Simulation summary

Calculations on Co₂(SeO₃)F₂ in Pnma, no. 62 with r2SCAN+U yield a second-order elastic constant C11 of 140 GPa, a second-order elastic constant C12 of 48.6 GPa, a second-order elastic constant C13 of 55.4 GPa, a second-order elastic constant C22 of 183 GPa, a second-order elastic constant C23 of 51.0 GPa and a second-order elastic constant C33 of 110 GPa. Calculations on Ba3P3N7 in P2/c with r2SCAN yield a second-order elastic constant C44 of 23.1 GPa, a second-order elastic constant C55 of 75.4 GPa, a second-order elastic constant C66 of 37.3 GPa, a second-order elastic constant C15 of -14.3 GPa, a second-order elastic constant C25 of 9.1 GPa and a second-order elastic constant C35 of -25.4 GPa.